Simulation summary

r²SCAN, Reuss's bound at 300 K run on α-manganous sulfide finished: bulk modulus (Reuss bound) at 300 K calculated with r²SCAN = 80 GPa; vs measured: bulk modulus = 81 GPa (298 K, isothermal)
r²SCAN, Reuss's bound at 300 K run on LaB6 (lanthanum hexaboride) in Pm-3m, cubic finished: bulk modulus (Reuss bound) at 300 K calculated with r²SCAN = 173 GPa; vs measured: bulk modulus = 164 GPa (CaB6 type)